Calculated properties

| Crystal | Symmetry | System | Functional | Remark | Lowest optical phonon frequency at Γ (imaginary shown as negative) [cm^-1] |
|---|---|---|---|---|---|
| rock-salt CaO | Fm-3m | +1.5% uniaxial strain along [110] | PET-OMat-S+D3(BJ) (machine-learned potential) | - | 262.5 |
| BeCdGe2As4 | I-4 | +2% uniaxial strain along [001] | PET-OMat-S (machine-learned potential) | - | 65.12 |
| Ca2LaRuO6 | No. 2 | - | HSE06 | not the ground state | 83.07 |
| XeF4 | I4/m | - | HSE06+D3 | - | 101.3 |
| ordered V2Si0.25Ge0.75 | No. 89 | - | PBEsol | - | 83.66 |
| Zr2PbGeS6Se2 | No. 8 | (100) biaxial strain, ε = +0.5% | PET-MAD-S 1.6+D3(BJ) (machine-learned potential) | - | 31.11 |
| BaSr3O4 | Pm-3m | - | r2SCAN | - | 86.61 |
| Ga6Te2Se3S | No. 156 | - | r²SCAN+D3(BJ) | - | 11.94 |